Compound & Symmetry & Theory & Result \\
\hline
CuCl2 & I-42d & DFT (r2SCAN) & unit cell volume 297.4 Å³; number of formula units Z 4 \\
FePtNi3 & Cmcm & EAM (force field) & unit cell volume (20 atoms) 230.4 Å³; volume per atom 11.52 Å³ \\
alpha-cristobalite SiO2 & - & Vashishta (force field) & cell volume V 162.6 Å³; number of formula units Z 4; volume per atom 13.55 Å³ \\
KCu3O4 & P4/mmm & r2SCANh & unit cell volume (8 atoms) 115.1 Å³ \\
NiAs-type ScTe & P63/mmc & r2SCAN+rVV10 & unit cell volume 101.2 Å³; number of atoms in the cell 4; volume per atom 25.31 Å³ \\
Pd4Ge & P4/nbm & r2SCAN+SOC & cell volume V (Z = 2) 156.6 Å³ \\
InVO4 & Cmcm & r2SCAN+D3(BJ)-ATM & cell volume 322.3 Å³; number of atoms in the cell 24 \\
Sc2In3YP6 & P3m1 & MACE-MPA-0 (machine-learned potential) & unit cell volume 249.3 Å³; number of atoms in the cell 12 \\